First-principles data

Mg2MnNi3 (P63/mmc) / r2SCAN / average net Bader charge per Mg atom 1.57 e / average net Bader charge per Mn atom 0.03 e / average net Bader charge per Ni atom -1.06 e
La2Pt7Al12 (P-6) / r2SCAN / average net Bader charge per La atom 1.57 e / average net Bader charge per Pt atom -3.61 e / average net Bader charge per Al atom 1.85 e
Sc5NiIr4 (P4/mmm) / r2SCAN / average net Bader charge per Sc atom 1.61 e / average net Bader charge per Ni atom -1.31 e / average net Bader charge per Ir atom -1.68 e
VCr5Mn6 (Cmmm) / r2SCAN / average net Bader charge per V atom 0.55 e / average net Bader charge per Cr atom 0.14 e / average net Bader charge per Mn atom -0.21 e
Sr2Ru2GeSi (P4mm) / r2SCAN / average net Bader charge per Sr atom 1.28 e / average net Bader charge per Ru atom -0.83 e / average net Bader charge per Ge atom -0.67 e / average net Bader charge per Si atom -0.24 e
BaYInBr6 (P-31c) / r²SCAN+rVV10 / average net Bader charge per Ba atom 1.58 e / average net Bader charge per Y atom 2.09 e / average net Bader charge per In atom 0.78 e / average net Bader charge per Br atom -0.74 e
Cr5N6 (P63/mcm) / r2SCAN / average net Bader charge per Cr atom 1.60 e / average net Bader charge per N atom -1.33 e
TaOBrCl2 (C2/m) / r²SCAN+rVV10 / average net Bader charge per Ta atom 2.71 e / average net Bader charge per O atom -1.17 e / average net Bader charge per Br atom -0.42 e / average net Bader charge per Cl atom -0.56 e
CaMg3Au (P21/m) / r2SCAN / average net Bader charge per Ca atom 1.35 e / average net Bader charge per Mg atom 0.60 e / average net Bader charge per Au atom -3.14 e
RbPu(SO4)2 (P2/c) / r²SCAN+U / average net Bader charge per Rb atom 0.92 e / average net Bader charge per Pu atom 2.30 e / average net Bader charge per S atom 4.07 e / average net Bader charge per O atom -1.42 e
CsNaThCl6 (P-31c) / r²SCAN+rVV10 / average net Bader charge per Cs atom 0.90 e / average net Bader charge per Na atom 0.88 e / average net Bader charge per Th atom 2.63 e / average net Bader charge per Cl atom -0.74 e
GeSeBr2 (Pnna) / r²SCAN+rVV10 / average net Bader charge per Ge atom 1.27 e / average net Bader charge per Se atom -0.45 e / average net Bader charge per Br atom -0.41 e
Tl2Cu2PuSe4 (C2/m) / r²SCAN+rVV10 / average net Bader charge per Tl atom 0.57 e / average net Bader charge per Cu atom 0.37 e / average net Bader charge per Pu atom 1.74 e / average net Bader charge per Se atom -0.90 e
MgIn11 (P4/mmm) / r2SCAN / average net Bader charge per Mg atom 1.42 e / average net Bader charge per In atom -0.13 e
CrPt8Ga2 (C2/m) / r2SCAN / average net Bader charge per Cr atom 1.18 e / average net Bader charge per Pt atom -0.39 e / average net Bader charge per Ga atom 0.97 e
Sr2Co2O5 (P4/mmm) / r²SCAN+U / average net Bader charge per Sr atom 1.61 e / average net Bader charge per Co atom 1.53 e / average net Bader charge per O atom -1.26 e
Ca2Al(OH)6I·2H2O (P1) / r²SCAN+rVV10 / average net Bader charge per Ca atom 1.63 e / average net Bader charge per Al atom 2.60 e / average net Bader charge per O atom -1.36 e / average net Bader charge per H atom 0.57 e / average net Bader charge per I atom -0.66 e
Ca4Ag3F12 (Im-3) / r2SCAN / average net Bader charge per Ag atom 0.94 e / average net Bader charge per Ca atom 1.68 e / average net Bader charge per F atom -0.80 e
La2AuGaTe5 (Cmc21) / r²SCAN+rVV10 / average net Bader charge per La atom 1.72 e / average net Bader charge per Au atom -0.47 e / average net Bader charge per Ga atom 0.69 e / average net Bader charge per Te atom -0.73 e
Mn2Ni5Al (Fmmm) / r2SCAN / average net Bader charge per Mn atom 0.55 e / average net Bader charge per Ni atom -0.59 e / average net Bader charge per Al atom 1.85 e
Gd4NCl5 (C2/m) / r2SCAN / average net Bader charge per Gd atom 1.50 e / average net Bader charge per N atom -2.01 e / average net Bader charge per Cl atom -0.80 e
Ca6N3Br2F (P-3m1) / r2SCAN / average net Bader charge per Ca atom 1.45 e / average net Bader charge per N atom -2.03 e / average net Bader charge per Br atom -0.84 e / average net Bader charge per F atom -0.91 e
CuMg2F6 (P42/mnm) / r²SCAN+U / average net Bader charge per Cu atom 1.48 e / average net Bader charge per Mg atom 1.80 e / average net Bader charge per F atom -0.85 e
C10H6Br4Cl2CoN2 (P-4b2) / r²SCAN+rVV10 / average net Bader charge per Co atom 1.27 e / average net Bader charge per C atom 0.20 e / average net Bader charge per N atom -1.31 e / average net Bader charge per H atom 0.14 e / average net Bader charge per Br atom -0.04 e / average net Bader charge per Cl atom -0.68 e
ZrCo6Si4 (P-6m2) / r2SCAN / average net Bader charge per Zr atom 1.74 e / average net Bader charge per Co atom -0.45 e / average net Bader charge per Si atom 0.24 e
Li2Mg3Cl8 (C2/m) / r2SCAN / average net Bader charge per Li atom 0.92 e / average net Bader charge per Mg atom 1.74 e / average net Bader charge per Cl atom -0.88 e
La8Mg2Al (C2/m) / r2SCAN / average net Bader charge per La atom 0.37 e / average net Bader charge per Mg atom -0.61 e / average net Bader charge per Al atom -1.77 e
Sr4ZnIn3 (P4/mmm) / r2SCAN / average net Bader charge per Sr atom 1.27 e / average net Bader charge per Zn atom -1.23 e / average net Bader charge per In atom -1.28 e
BaZnGaF7 (P21/c) / r2SCAN / average net Bader charge per Ba atom 1.77 e / average net Bader charge per Zn atom 1.53 e / average net Bader charge per Ga atom 2.19 e / average net Bader charge per F atom -0.78 e
C9H10ClN3O (P-1) / r²SCAN+rVV10 / average net Bader charge per C atom 0.48 e / average net Bader charge per H atom 0.10 e / average net Bader charge per O atom -1.29 e / average net Bader charge per N atom -1.28 e / average net Bader charge per Cl atom -0.25 e
Sc12NbC7 (R-3) / r2SCAN / average net Bader charge per Nb atom 1.82 e / average net Bader charge per C atom -2.24 e
L21 Fe2ZrSi / r2SCAN / average net Bader charge per Fe atom -0.51 e / average net Bader charge per Zr atom 1.41 e / average net Bader charge per Si atom -0.39 e